DFT results

Task: estimate the BLYP result for CsSmGeSe4 (space group P212121).
Answer: unit cell volume (Z = 4) 1012 Å³

Q: What does r2SCAN+rVV10 give for Rh2SiSe5 (space group P-1)?
A: The unit cell volume (32 atoms) is 652.8 Å³ and the volume per atom is 20.40 Å³.

Task: estimate the vdW-DF result for Hg1 Mg2 S2 Se1 (space group P3m1).
Answer: unit cell volume (6 atoms) 160.0 Å³

Task: estimate the r2SCAN result for Na3VO4·3H2O (space group R3).
Answer: unit cell volume (hexagonal axes) 475.3 Å³, number of atoms in the cell 51 and volume per atom 9.320 Å³

Q: What does HSE06 give for H4 Li4 O3 S1 (space group Pm)?
A: The unit cell volume (12 atoms) is 115.2 Å³ and the volume per atom is 9.597 Å³.

Q: What does LDA give for Au1 Li1 (space group P2_13)?
A: The unit cell volume (Z = 4) is 113.4 Å³ and the volume per atom is 14.18 Å³.

Q: What does LDA give for Y4Au3Li (space group P4/mmm)?
A: The unit cell volume is 177.8 Å³, the number of atoms in the cell is 8 and the volume per atom is 22.22 Å³.

Q: What does PBEsol give for Al1 Cd1 P1 S1 (space group R3m)?
A: The unit cell volume (hexagonal axes, Z = 3) is 266.6 Å³ and the volume per atom is 22.22 Å³.

Task: estimate the PBEsol result for 4H-Si (space group P63/mmc).
Answer: unit cell volume 160.8 Å³ and number of atoms in the cell 8

Q: What does r2SCAN give for Ag2 In2 La1 Mg1 (space group P-3m1)?
A: The unit cell volume (6 atoms) is 143.1 Å³.

Task: estimate the PBEsol result for YHfSb (space group P4/nmm).
Answer: unit cell volume 145.3 Å³ and number of formula units Z 2

Task: estimate the r2SCAN result for Cr1 Mg2 Zr1 (space group P4/nmm).
Answer: unit cell volume (16 atoms) 326.4 Å³